Calculated properties

| formula | symmetry | experiment | theory | G-modulus [GPa] | elastic modulus [GPa] | Poisson's ratio σ | D_calc [g/cc] | bulk modulus of elasticity [GPa] | universal anisotropy index A^U |
|---|---|---|---|---|---|---|---|---|---|
| HfTiSbP | P-6m2 | - | DFT (r2SCAN) | 76.8 | 191 | 0.24 | 8.16 | 123 | 0.63 |
| Rh3Si4 | Pnma | density 7.1 g/cm³ (Rh3Si4 type) | DFT (r2SCAN) | 101 | 258 | 0.28 | 7.04 | 196 | 0.19 |
| W2Ni8Pt | C2/m | - | DFT (r2SCAN) | 102 | 269 | 0.32 | 13.2 | 248 | 1.2 |
| ScFe4Ga | F-43m | - | DFT (r2SCAN) | 59.8 | 149 | 0.24 | 6.78 | 95.8 | 0.63 |